Computed values

- triclinic C30H30ClNO6S (space group P1): r2SCAN+rVV10 electrons per atom (filled shells, C 2p) 2.8, band centre from the valence band top (filled shells, C 2p) -5.41 eV, electrons per atom (filled shells, H 1s) 0.7, band centre from the valence band top (filled shells, H 1s) -5.85 eV, electrons per atom (filled shells, O 2p) 4.4, band centre from the valence band top (filled shells, O 2p) -4.61 eV
- monoclinic Sn4PdIr3 (space group P2/m): r2SCAN electrons per atom (filled shells, Ir 5d) 8.2, band centre from the Fermi level (filled shells, Ir 5d) -2.62 eV, electrons per atom (filled shells, Pd 4d) 9.3, band centre from the Fermi level (filled shells, Pd 4d) -3.53 eV, electrons per atom (filled shells, Sn 5s) 1.4, band centre from the Fermi level (filled shells, Sn 5s) -7.73 eV
- rhombohedral YLuN2 (space group R-3m): r2SCAN electrons per atom (filled shells, Lu 5d) 1.4, band centre from the valence band top (filled shells, Lu 5d) -2.32 eV, electrons per atom (filled shells, Lu 4f) 14, band centre from the valence band top (filled shells, Lu 4f) -3.14 eV, electrons per atom (filled shells, Y 4d) 1.4, band centre from the valence band top (filled shells, Y 4d) -2.30 eV
- tetragonal AuRh3Sc4 (space group P4/mmm): r2SCAN electrons per atom (filled shells, Sc 3d) 1.8, band centre from the Fermi level (filled shells, Sc 3d) -2.55 eV, electrons per atom (filled shells, Rh 4d) 8.4, band centre from the Fermi level (filled shells, Rh 4d) -2.85 eV, electrons per atom (filled shells, Au 5d) 9.6, band centre from the Fermi level (filled shells, Au 5d) -5.34 eV